Computed values

According to r2SCAN+rVV10 shifted to the HSE06 gap, Rb2Mn2C12O12·2H2O (No. 14) has a refractive index extrapolated to infinite wavelength of 1.75, an optical dielectric constant of 3.08, a real refractive index (589 nm) of 1.79, a static electronic birefringence of 0.065, a birefringence value (Δn) at λ = 589 nm of 0.073 and an Abbe's number of 26.
According to r2SCAN meta-GGA, Na2GeOSe2 (No. 36) has an energy above the convex hull of 19 meV/atom, a cohesive energy Ec of 3.56 eV/atom and a density of 3.52 g/cm³.
At the r2SCAN meta-GGA level, InGaAl2Sb4 (P-4m2) (remark: doubtful: the pseudopotential, basis or grid may have caused an error) shows a minimum optical phonon frequency ω_min at the Γ point (imaginary modes negative) of 41.37 1/cm.
At the r2SCAN+rVV10 level, BiPdGd (No. 216) shows a per-atom electron population of the occupied Gd(5d) states of 2.1, a normalized first moment of the occupied Gd 5d projected density of states about the VBM of -2.77 eV, a per-atom electron population of the occupied Gd(4f) states of 7.1, a normalized first moment of the occupied Gd 4f projected density of states about the VBM of -5.78 eV, a per-atom electron population of the occupied Pd(4d) states of 9.3 and a normalized first moment of the occupied Pd 4d projected density of states about the VBM of -3.69 eV.
At the r2SCAN meta-GGA level, Ni5Si (No. 65) shows a shear modulus G of 98.4 GPa, a Young modulus of 258 GPa, a ν of 0.31, a density of 8.51 g/cm³, a bulk modulus of elasticity of 228 GPa and an AU of 0.95.
At the HSE06 hybrid DFT level, C12H14AgN3O3S (Pc) shows a calculated Eg of 2.79 eV.
According to strained cells' levels (r2SCAN, without spin-orbit coupling), LiMgPdSn-type AlCoFeTi (temperature: 300, bands: hse06, carriers: electrons, doping: 19) has a deformation potential Ξ of the conduction band of 1.5 eV.
At the r2SCAN meta-GGA level, B19 MoIr (Pmma) (at 300 K) shows a frequency ω at which the normalized cumulative κL reaches 50% of 123 1/cm and a frequency ω at which the normalized cumulative κL reaches 90% of 172 1/cm.
At the r2SCAN meta-GGA level, hexagonal LiBH4 (P63mc) shows an energy above the convex hull of 35 meV/atom, a cohesive energy Ec of 3.19 eV/atom and a density of 0.66 g/cm³. Experiment gives LiBH4 (Pnma) a density of 0.666 g/cm³.
According to r2SCAN meta-GGA, Pt4Ni3W2 (No. 12) has a C46 of 13.5 GPa.
According to r2SCAN with HSE06 band edges, substitutional P on the Si site in chalcopyrite BeSiAs2 (No. 122) (growth conditions most conducive to defect formation) has an E_form at the VBM (q = +1) of 0.22 eV, an E_form at the VBM (q = 0) of 1.49 eV and an E_form at the VBM (q = -1) of 3.15 eV.
According to r2SCAN+rVV10, MnGe2Se4 (No. 2) has a largest atom-resolved magnetic moment of 4.33 μB, a saturation magnetization of 0.00 T and a magnetic energy difference ΔE = E_other − EFM (lowest-energy other order) of -37 meV per magnetic atom.